Simulation summary

Compound & Space group & Theory & Remark & Result \\
\hline
As2 Cu1 K4 & R$\bar{3}$m, #166 & PBE & - & unit cell volume (hexagonal axes) 766.5 Å³; number of atoms in the cell 21 \\
Hf2 Sb3 Te1 & Cm, #8 & r2SCAN & - & unit cell volume (12 atoms) 299.0 Å³ \\
Au1 Ga1 Li2 & F$\bar{4}$3m, #216 & LDA & - & unit cell volume (Z = 4) 225.4 Å³ \\
Al1 Ga2 N4 Sb1 & P$\bar{4}$m2, #115 & PBE & - & unit cell volume (8 atoms) 104.5 Å³ \\
Ag1 O8 Sc1 Te2 & Cmmm, #65 & r2SCAN & - & unit cell volume 302.4 Å³; number of formula units Z 2 \\
In1 Na1 O2 & R$\bar{3}$m, #166 & PBEsol & - & unit cell volume (hexagonal axes) 149.5 Å³; number of atoms in the cell 12; volume per atom 12.46 Å³ \\
Heusler Cu$_2$MnIn & - & r2SCAN & - & unit cell volume 235.0 Å³; number of atoms in the cell 16; volume per atom 14.69 Å³ \\
O5 Pm1 Sc1 Si1 & P2$_1$/c, #14 & r2SCAN+rVV10 & - & unit cell volume 386.9 Å³; number of formula units Z 4 \\
In1 Te1 Zn5 & P4/mmm, #123 & MACE-MPA-0 (machine-learned potential) & - & unit cell volume (7 atoms) 145.2 Å³ \\
Ga1 Si3 Ta5 & Pnma, #62 & r2SCAN & - & unit cell volume 567.4 Å³; number of atoms in the cell 36 \\
RbBaHgBi & F-43m & PBEsol & - & unit cell volume 594.2 Å³; number of atoms in the cell 16 \\
MgBi2O4 & C2/m & PBEsol & - & unit cell volume 198.1 Å³; number of atoms in the cell 14; volume per atom 14.15 Å³ \\
S1 Se3 W2 & P$\bar{6}$m2, #187 & PBE+D3(BJ) & - & unit cell volume 230.5 Å³; number of formula units Z 2 \\
Y4AlSe2 & Cmcm & r2SCAN+rVV10 & - & unit cell volume 734.2 Å³; number of formula units Z 4 \\
Al1 Hf2 W3 & P6$_3$/mmc, #194 & r2SCAN & - & unit cell volume (Z = 2) 213.2 Å³ \\
Si4CGe3 & Amm2 & LDA & - & unit cell volume 281.1 Å³; number of formula units Z 2; volume per atom 17.57 Å³ \\
In3 Th4 & I$\bar{4}$3d, #220 & r2SCAN & - & unit cell volume 877.2 Å³; number of atoms in the cell 28 \\
Cu4 Ni1 & C2/m, #12 & EAM (force field) & - & unit cell volume (Z = 2) 117.2 Å³ \\
F4 O1 W1 & P$\bar{1}$, #2 & r2SCAN & - & unit cell volume 353.8 Å³; number of formula units Z 4 \\
TaW3Se8 & Pmm2 & r2SCAN+D3(BJ) & - & unit cell volume 250.2 Å³; number of atoms in the cell 12 \\
VFeBi & F-43m & PET-OMat-S (machine-learned potential) & - & unit cell volume (12 atoms) 209.3 Å³ \\
Bi2 Ca1 Pt1 & P$\bar{6}$m2, #187 & PBEsol & - & unit cell volume 111.7 Å³; number of atoms in the cell 4; volume per atom 27.93 Å³ \\
I1 O8 Rb3 Sr3 & R$\bar{3}$m, #166 & r2SCAN & - & unit cell volume (hexagonal axes, 45 atoms) 896.4 Å³; volume per atom 19.92 Å³ \\
Mo3 O8 Pb1 & Immm, #71 & PBEsol & doubtful & unit cell volume (Z = 2) 295.6 Å³; volume per atom 12.32 Å³ \\
Nb1 Ta5 & P$\bar{3}$m1, #164 & SevenNet-l3i5 (machine-learned potential) & - & unit cell volume (6 atoms) 109.9 Å³ \\
Fe7 Mn1 & Im$\bar{3}$m, #229 & PBEsol & - & unit cell volume (Z = 2) 172.6 Å³ \\
TaW3C4 & P-6m2 & r2SCAN & - & unit cell volume (8 atoms) 85.28 Å³ \\
LaNi2SnGe & P4/nmm & r2SCAN & - & unit cell volume 185.6 Å³; number of formula units Z 2 \\
C1 Cr5 Pd15 & P4/mmm, #123 & PBE & - & unit cell volume (Z = 1) 310.8 Å³ \\
TiGeO4 & C2/m & HSE06 & - & unit cell volume (24 atoms) 259.8 Å³ \\
pyrite PdSe$_2$ & - & PET-OMAD-S (machine-learned potential) & - & unit cell volume (12 atoms) 232.7 Å³; volume per atom 19.39 Å³ \\
F6 Fr1 Os1 & R$\bar{3}$m, #166 & r2SCANh & - & unit cell volume (hexagonal axes, Z = 3) 470.8 Å³; volume per atom 19.62 Å³ \\